Simulation summary

Formula & Space group & Functional & Result \\
\hline
CoNb4P & P4/mcc & DFT (r2SCAN) & product of resistivity and electron mean free path along the least favourable axis 22.0 ×10⁻¹⁶ Ω m² \\
Sr2AgZn3 & Imm2 & DFT (r2SCAN) & product of resistivity and electron mean free path along the least favourable axis 17.9 ×10⁻¹⁶ Ω m² \\
Al4Mn5Ti & P4/mmm & DFT (r2SCAN) & product of resistivity and electron mean free path along the least favourable axis 24.2 ×10⁻¹⁶ Ω m²; spin polarization P of the electric current 54 % \\
Al7Ca3Pd4 & C2/m & DFT (r2SCAN) & product of resistivity and electron mean free path along the least favourable axis 37.1 ×10⁻¹⁶ Ω m² \\
Sr2Pd5In4 & Fmmm & DFT (r2SCAN) & product of resistivity and electron mean free path along the least favourable axis 32.6 ×10⁻¹⁶ Ω m² \\
GaSeZr & I4/mmm & DFT (r2SCAN) & product of resistivity and electron mean free path along the least favourable axis 40.2 ×10⁻¹⁶ Ω m² \\
Ag4La5Y & P4/mmm & DFT (r2SCAN) & product of resistivity and electron mean free path along the least favourable axis 78.9 ×10⁻¹⁶ Ω m² \\
Cu4Mg3Sc2 & P-3m1 & DFT (r2SCAN) & product of resistivity and electron mean free path along the least favourable axis 12.0 ×10⁻¹⁶ Ω m² \\
NbPd8Cu2 & C2/m & DFT (r2SCAN) & product of resistivity and electron mean free path along the least favourable axis 23.6 ×10⁻¹⁶ Ω m² \\
Bi2Mg2Zn & Ibam & r²SCAN+rVV10 & product of resistivity and electron mean free path along the least favourable axis 77.3 ×10⁻¹⁶ Ω m² \\
Mo2Ti3Zr & P4/mmm & DFT (r2SCAN) & product of resistivity and electron mean free path along the least favourable axis 15.7 ×10⁻¹⁶ Ω m² \\
Ba2Au3ZnIn4 & P-4m2 & DFT (r2SCAN) & product of resistivity and electron mean free path along the least favourable axis 30.4 ×10⁻¹⁶ Ω m² \\
GaOSc4Si & Cmcm & DFT (r2SCAN) & product of resistivity and electron mean free path along the least favourable axis 59.4 ×10⁻¹⁶ Ω m²; spin polarization P of the electric current 36 % \\
BLaNPd & P4/nmm & DFT (r2SCAN) & product of resistivity and electron mean free path along the least favourable axis 15.2 ×10⁻¹⁶ Ω m² \\
Ba6Pd2PtRh & R3 & DFT (r2SCAN) & product of resistivity and electron mean free path along the least favourable axis 44.6 ×10⁻¹⁶ Ω m² \\
AuBa8Zn2 & C2/m & DFT (r2SCAN) & product of resistivity and electron mean free path along the least favourable axis 53.7 ×10⁻¹⁶ Ω m²; spin polarization P of the electric current -7 % \\